{"formula": "rhombohedral intermetallic Zr₂NbMn₉", "sg": "R3̄m, no. 166", "xc": "DFT (r2SCAN)", "shear modulus [GPa]": 68.0, "Young's modulus [GPa]": 160, "Poisson ratio": 0.18, "density [g/cm³]": 6.83, "hydrostatic bulk modulus [GPa]": 83.2, "universal anisotropy index": 0.03}
{"formula": "PdRhF6", "sg": "R-3", "xc": "DFT (r2SCAN)", "shear modulus [GPa]": 26.7, "Young's modulus [GPa]": 68.9, "Poisson ratio": 0.29, "density [g/cm³]": 5.48, "hydrostatic bulk modulus [GPa]": 53.0, "universal anisotropy index": 1.6}
{"formula": "orthorhombic intermetallic CaMg₄Rh", "sg": "Pmma, no. 51", "xc": "DFT (r2SCAN)", "shear modulus [GPa]": 22.6, "Young's modulus [GPa]": 57.7, "Poisson ratio": 0.28, "density [g/cm³]": 2.89, "hydrostatic bulk modulus [GPa]": 42.8, "universal anisotropy index": 0.60}
{"formula": "tetragonal CaPd₂SiP", "sg": "I4mm, no. 107", "xc": "DFT (r2SCAN)", "shear modulus [GPa]": 46.8, "Young's modulus [GPa]": 124, "Poisson ratio": 0.33, "density [g/cm³]": 6.13, "hydrostatic bulk modulus [GPa]": 120, "universal anisotropy index": 0.59}